r2SCAN meta-GGA gives NaCl3 (R-3m) a cell volume V (hexagonal axes) of 346.4 Å³, a number of atoms in the cell of 12 and a volume per atom of 28.87 Å³.

r2SCAN meta-GGA predicts that triclinic Ag$_{2}$La$_{13}$ (P-1, no. 2) has a conventional cell volume (Z = 1) of 528.1 Å³.

PET-OMat-S (machine-learned potential) predicts that tetragonal BiCdSrF (P4/nmm, no. 129) has a volume of the conventional unit cell of 204.6 Å³, a number of atoms in the cell of 8 and a volume per atom of 25.58 Å³.

DFT (PBEsol) predicts that Rb2Li2TeSe (Imma) has a volume of the unit cell of 688.0 Å³, a number of formula units Z of 4 and a volume per atom of 28.67 Å³.

r²SCAN+rVV10 predicts that orthorhombic Sc$_{2}$Sr$_{2}$O$_{5}$ (Ima2, no. 46) has a cell volume V of 531.0 Å³ and a number of atoms in the cell of 36.

DFT (PBEsol) predicts that hexagonal Al$_{3}$IrZr$_{2}$ (P6$_{3}$/mmc, no. 194) has a cell volume (12 atoms) of 200.4 Å³ and a volume per atom of 16.70 Å³.

mBEEF predicts that tetragonal Mg$_{4}$K$_{2}$Cs$_{2}$SbAs$_{3}$ (I4mm, no. 107) has a unit cell volume of 749.3 Å³, a number of formula units Z of 2 and a volume per atom of 31.22 Å³.

r2SCAN meta-GGA predicts that trigonal Ti$_{2}$HfPdS$_{6}$ (P312, no. 149) has a conventional cell volume (10 atoms) of 190.7 Å³.

PET-OMat-S (machine-learned potential) predicts that hexagonal La$_{2}$N (P6$_{3}$mc, no. 186) has a volume of the conventional unit cell of 158.9 Å³ and a number of formula units Z of 2.

HSE06 hybrid DFT predicts that monoclinic Rh$_{2}$V$_{3}$ (C2/c, no. 15) has a volume of the unit cell of 266.5 Å³ and a number of formula units Z of 4.

BLYP predicts that cubic NaAs (F-43m, no. 216) has a unit cell volume (8 atoms) of 296.0 Å³.

r2SCAN meta-GGA gives tetragonal WLiRbO$_{4}$ (I-4, no. 82) a volume of the conventional unit cell (Z = 2) of 261.1 Å³ and a volume per atom of 18.65 Å³.

r2SCAN meta-GGA predicts that Sc2Se3 (R-3) has a cell volume (hexagonal axes) of 740.0 Å³ and a number of atoms in the cell of 30.

DFT (PBEsol) predicts that CaCrMoO6 (Cm) has a volume of the unit cell of 266.8 Å³ and a number of atoms in the cell of 18.

GFN1-xTB (tight binding) gives orthorhombic Ga$_{2}$Al$_{3}$PAs$_{4}$ (Imm2, no. 44) a cell volume V (20 atoms) of 446.9 Å³.

r2SCAN meta-GGA gives triclinic Al$_{7}$P$_{4}$Sb$_{2}$As (P1, no. 1) a unit cell volume of 323.5 Å³, a number of atoms in the cell of 14 and a volume per atom of 23.11 Å³.

AM05 predicts that trigonal InGaAsBi (P3m1, no. 156) has a unit-cell volume (Z = 1) of 122.0 Å³.

DFT (PBEsol) predicts that Hf2NbN3 (P-3m1) has a unit cell volume of 66.28 Å³ and a number of formula units Z of 1.

DFT (PBE) predicts that hexagonal CoCsBr$_{3}$ (P6$_{3}$/mmc, no. 194) has a unit cell volume (10 atoms) of 328.0 Å³.

HSE06 hybrid DFT gives rhombohedral InScTe$_{2}$ (R-3m, no. 166) a unit cell volume (hexagonal axes, 12 atoms) of 371.9 Å³.

r2SCAN meta-GGA predicts that cubic PtTl$_{2}$Cl$_{6}$ (Fm-3m, no. 225) has a conventional cell volume (36 atoms) of 948.4 Å³ and a volume per atom of 26.34 Å³.

r²SCAN+D3(BJ) gives orthorhombic Ru$_{7}$Mo (Fmm2, no. 42) a unit cell volume (Z = 4) of 434.4 Å³ and a volume per atom of 13.58 Å³.

PET-OMat-S (machine-learned potential) predicts that PdNi3Si4 (P21/m) has a volume of the unit cell (16 atoms) of 205.8 Å³.

rev-vdW-DF2 gives monoclinic Nb$_{2}$TeSe$_{5}$ (Pm, no. 6) a unit-cell volume (8 atoms) of 178.5 Å³ and a volume per atom of 22.32 Å³.

r2SCAN meta-GGA predicts that monoclinic RuZnAg$_{2}$O$_{4}$ (P2$_{1}$/m, no. 11) has a unit-cell volume of 607.7 Å³ and a number of formula units Z of 6.

HISS+SOC gives NiCuTe (F-43m) a cell volume of 195.5 Å³ and a number of atoms in the cell of 12.

SCAN+rVV10 predicts that tetragonal SnZn$_{3}$Rh$_{4}$ (I4/mmm, no. 139) has a unit cell volume of 221.4 Å³, a number of formula units Z of 2 and a volume per atom of 13.84 Å³.

DFT-LDA predicts that rhombohedral MnS (R-3m, no. 166) has a conventional cell volume (hexagonal axes, Z = 3) of 92.03 Å³ and a volume per atom of 15.34 Å³.

DFT (PBE) gives hexagonal WSiC$_{2}$ (P6$_{3}$mc, no. 186) a conventional cell volume of 94.32 Å³, a number of atoms in the cell of 8 and a volume per atom of 11.79 Å³.

MACE-MPA-0 (machine-learned potential) predicts that trigonal Zn$_{2}$Cd$_{4}$S$_{3}$Se$_{3}$ (P3m1, no. 156) has a unit-cell volume of 312.5 Å³ and a number of atoms in the cell of 12.

r²SCAN+rVV10 gives orthorhombic Cu$_{6}$Pt$_{3}$Ge (Cmmm, no. 65) a volume of the conventional unit cell (20 atoms) of 257.6 Å³.

r²SCAN+rVV10 gives GdCuI (C2/m) a unit-cell volume of 335.4 Å³ and a number of formula units Z of 4.